Simulation summary

MAX-phase V2GaC, (0001) face by RPBE (remark: on the V side of (0001), nearest to V) → DFT-RPBE N$_{2}$ dissociation barrier relative to the adsorbed molecule 0.90 eV, activation barrier E$_{a}$ for dissociating gaseous N$_{2}$ on the surface, calculated with the RPBE functional 0.04 eV, DFT-RPBE energy of side-by-side N$_{2}$ dissociation products -3.26 eV, N$_{2}$ dissociation TS energy (RPBE) -0.507 eV